DFT results

BiTlNa2Br6 (R3) was studied in r2SCAN+rVV10, where its in-plane (ab) electron effective mass equals 1.8 mₑ and its electron effective mass m_e* along the c direction equals 1.7 mₑ.
Within r2SCAN+U, FeAm2SbO7 (Imma) is found to have an electron effective mass along b of 3.8 mₑ, an a-axis electron effective mass of 5.5 mₑ and an electron effective mass m_e* along the c direction of 6.3 mₑ.
Within r2SCAN+rVV10, W2SeS3 (Pm) is found to have a conduction-band effective mass at 15° from the a axis of 0.60 mₑ, an electron effective mass m_e* at 15° from the (001) normal of 0.60 mₑ and an electron effective mass along b of 0.62 mₑ.
Cu2Bi2O2TeS (P4mm) was studied in r2SCAN, where its in-plane (ab) electron effective mass equals 0.26 mₑ and its electron effective mass m_e* along the c direction equals 11 mₑ.
LiN2H8B (Cc) was studied in r2SCAN+rVV10, where its electron effective mass along a direction 21° from [101] equals 1.6 mₑ, its electron effective mass along a direction 11° from [10−1] equals 2.6 mₑ and its electron effective mass along b equals 2.7 mₑ.
Within r2SCAN, LaSb5O12 (R-3m) is found to have an in-plane (ab) electron effective mass of 1.4 mₑ and an electron effective mass m_e* along the c direction of 1.8 mₑ.
AgLiS4O14 (P-1) was studied in r2SCAN, where its electron effective mass along a direction 4° from [101] equals 3.1 mₑ and its electron effective mass at 4° from the normal to the ac plane equals 47 mₑ.
Mg2Cr3VS8 (R-3m) was studied in r2SCAN, where its in-plane (ab) electron effective mass equals 3.6 mₑ and its electron effective mass m_e* along the c direction equals 1.2 mₑ.
Within r2SCAN, K2PbC2O6 (R-3m) is found to have an in-plane (ab) electron effective mass of 0.54 mₑ and an electron effective mass m_e* along the c direction of 1.1 mₑ.
Within r2SCAN, NdO2H2Cl (P21/m) is found to have an electron effective mass along a direction 2° from [101] of 0.67 mₑ, an electron effective mass along b of 1.1 mₑ and an electron effective mass along a direction 8° from [10−1] of 1.4 mₑ.
Within r2SCAN, Tb2ZrS5 (Pnma) is found to have an electron effective mass along b of 0.49 mₑ, an electron effective mass m_e* along the c direction of 0.96 mₑ and an a-axis electron effective mass of 1.3 mₑ.
Within r2SCAN, CaTiSeO6 (P-31c) is found to have an in-plane (ab) electron effective mass of 0.88 mₑ and an electron effective mass m_e* along the c direction of 5.9 mₑ.